First-principles data

PrB3O6 (C2/c), at 300 K | DFT (r2SCAN) | frequency below which heat is carried in 100 nm grains (50%): 104 cm-1 | frequency below which heat is carried in 100 nm grains (90%): 631 cm-1
CdBeS2 (Pna21), Mn on Cd's site | r²SCAN with HSE06 band edges (remark: further charges may be stable) | unpaired electrons (charge 0): 5
Zn4Pt2GaSi (P-6m2) | PET-OMAD-S (machine-learned potential) (remark: without LO-TO splitting) | highest zone-center phonon: 314 cm-1
silver ruthenium oxide (Ag2Ru2O7) (C2/m) | DFT (r2SCAN) | elastic constant (C44): 8.0 GPa | elastic constant (C55): 21.3 GPa | elastic constant (C66): 10.8 GPa | elastic constant (C15): -19.4 GPa | elastic constant (C25): 0.6 GPa | elastic constant (C35): -8.1 GPa
nickel platinum silicide (Ni8Pt2Si) (C2/m) | DFT (r2SCAN) | magnetisation: 0.43 T | spin polarisation at Fermi level: -59 %
Cs3MnI5 (I4/mcm) | r²SCAN+U+rVV10 | volume: 46.3 Å³/atom
KNbO3/Ba0.5Pb0.5TiO3 on Ba0.5Pb0.5TiO3(001) | a dielectric-dependent hybrid + SOC (remark: this method failed a lab check: barrier for electrons) | electron barrier from the first layer into the second: 0.384 eV
ScPdSn intermetallic (P-62c) | DFT (r2SCAN) | resistivity times mean free path along worst axis: 76.7 ×10⁻¹⁶ Ω m²
cubic InP(110) on top of cuprite Cu2O(110) | r²SCAN+rVV10 | shortest distance across: 2.20 Å
hafnium titanium niobium nitride (HfTi2NbN4) (P2/m) | DFT (r2SCAN) | volume: 10.3 Å³/atom
Ca2Cu3ZnAs4 (P-4m2) | DFT (r2SCAN) | mean Bader basin volume (Ca): 14.0 Å³ | mean Bader basin volume (Cu): 14.5 Å³ | mean Bader basin volume (Zn): 14.5 Å³ | mean Bader basin volume (As): 23.8 Å³
BaCaBiSbO6 (R3) | DFT (r2SCAN) | static dielectric constant: 23.6
L12 Pd3Pt (Pm-3m) | DFT (r2SCAN) | formation energy: -0.02 eV/atom
diamond-cubic Ge (Fd-3m), N on Ge's site next to a vacancy of Ge | hybrid DFT (HSE06) | binding energy (positive if they attract) (N_Ge(+1) + v_Ge(-1) → N_Ge–v_Ge(0)): 1.71 eV | binding energy (positive if they attract) (N_Ge(0) + v_Ge(-1) → N_Ge–v_Ge(-1)): 1.86 eV | binding energy (positive if they attract) (N_Ge(0) + v_Ge(-2) → N_Ge–v_Ge(-2)): 1.77 eV | binding energy (positive if they attract) (N_Ge(-1) + v_Ge(-2) → N_Ge–v_Ge(-3)): 1.53 eV
IrRuCuAl intermetallic (F-43m) | WC | volume: 13.1 Å³/atom
tetragonal AlInAs2(112) [zincblende (110)]/cubic Ge(110) stack, lattice match 2 | r²SCAN+rVV10 with HSE06 band edges (remark: not checked against measurements) | valence offset (film less substrate): -0.76 eV | conduction offset (film less substrate): -0.03 eV
sodium plutonium oxide (Na2Pu2O7) (C2/m) | DFT (r2SCAN) | energy above hull: 0.0 meV/atom | cohesive energy: 5.19 eV/atom | density: 6.86 g/cm³ | formation energy with spin-orbit coupling: -2.667 eV/atom
rubidium cobalt titanium telluride (RbCoTiTe3) (P21/m) | r²SCAN+rVV10 | calculated band gap: 0.19 eV
Ca2Rh intermetallic (Fm-3m) | DFT (r2SCAN) | strongest Raman line: 199 cm-1
Ge3SeS2 (P21/m) | r²SCAN + SOC (remark: The undoped crystal's own electrons and holes change the coefficient by 10 μV/K or more up to 10¹⁸ per cm³ at 600 K and up to 10¹⁹ at 900 K, and the second set's often at heavier doping and lower temperature too. Those values, of which some even have their sign reversed, hang on the gap, and on giving electrons and holes the same relaxation time. r2SCAN usually makes a gap too narrow. HSE06 gives these bands a gap of 0.88 eV) | undoped conductivity over relaxation time (300 K): 1.6e-05 ×10¹⁸ per Ω m s | undoped conductivity over relaxation time (600 K): 0.016 ×10¹⁸ per Ω m s | undoped conductivity over relaxation time (900 K): 0.20 ×10¹⁸ per Ω m s
BaTeF6 (C2/m) | DFT (r2SCAN) (remark: has imaginary modes) | most imaginary phonon frequency: -104 cm-1 | highest phonon frequency: 550 cm-1
VWRu2 intermetallic (P4/mmm) | DFT (r2SCAN) | resistivity times mean free path along worst axis: 20.1 ×10⁻¹⁶ Ω m²
Ag3SeO3F3 (R3) | r²SCAN + SOC (remark: The undoped crystal's own electrons and holes change the coefficient by 10 μV/K or more up to 10²¹ per cm³ at 300 K, up to 10²¹ at 600 K and up to 10²¹ at 900 K, and the second set's often at heavier doping and lower temperature too. Those values, of which some even have their sign reversed, hang on the overlap, and on giving electrons and holes the same relaxation time. r2SCAN can close a real gap. HSE06 gives these bands a gap of 0.95 eV; The holes are so heavy that they may hop rather than move in bands, which the calculation assumes) | undoped conductivity over relaxation time (a, 300 K): 5.8 ×10¹⁸ per Ω m s | undoped conductivity over relaxation time (a, 600 K): 10 ×10¹⁸ per Ω m s | undoped conductivity over relaxation time (a, 900 K): 15 ×10¹⁸ per Ω m s | undoped conductivity over relaxation time (c, 300 K): 4.0 ×10¹⁸ per Ω m s | undoped conductivity over relaxation time (c, 600 K): 8.0 ×10¹⁸ per Ω m s | undoped conductivity over relaxation time (c, 900 K): 13 ×10¹⁸ per Ω m s
La2Au3InAl4 (P-4m2) | DFT (r2SCAN) | permittivity at 633 nm (ε1): 0.91 | permittivity at 633 nm (ε2): 16
Cs3Hg2PaSe6 (C2/m) | r²SCAN+rVV10 | energy above hull: 55 meV/atom | cohesive energy: 3.37 eV/atom | density: 6.16 g/cm³ | formation energy with spin-orbit coupling: -1.137 eV/atom
NaFeO2 (Pna21) | r²SCAN+U | vibrational free energy (50 K): 61 meV/atom | vibrational free energy (100 K): 59 meV/atom | vibrational free energy (200 K): 49 meV/atom | vibrational free energy (298 K): 31 meV/atom | vibrational free energy (600 K): -62 meV/atom | vibrational free energy (1000 K): -241 meV/atom
Zn3FeCr8S16 (R3m) | DFT (r2SCAN) | hole mass (in the ab plane): 4.2 m_e | hole mass (along c): 4.9 m_e
cesium titanium tin chloride (CsTiSnCl6) (C2) | r²SCAN+U+rVV10 | site moments (Ti): 0.83 μB
Nb0.033Si0.967C (F-43m), random substitutional alloy | DFT (r2SCAN) | mixing energy: 48.1 meV/atom | interaction parameter: 2.987 eV per shared site | net spin moment: 0.01 μB/atom | density: 3.35 g/cm³ | volume above Vegard's law: 0.2 %
Ge2PtS2Te2 (C2/m), nanosheet, 2L | rVV10 | electron effective mass: 0.19 m_e
Ti4WMn5 intermetallic (P4/mmm) | DFT (r2SCAN) (remark: metallic, and in good metals electrons carry most of the heat) | bulk over shear modulus: 1.79 | longitudinal sound speed: 5.78 km/s | transverse sound speed: 3.27 km/s | mean sound speed: 3.64 km/s | Debye temperature: 456 K | minimum lattice thermal conductivity: 1.2 W/(m K)
YbBiBr6 (R3) | r²SCAN+rVV10 shifted to the HSE06 gap | refractive index at long wavelengths: 2.08 | electronic permittivity: 4.31 | refractive index at 589 nm: 2.45 | birefringence at long wavelengths: 0.021 | birefringence at 589 nm: 0.134 | onset of direct absorption at 1 per μm: 2.23 eV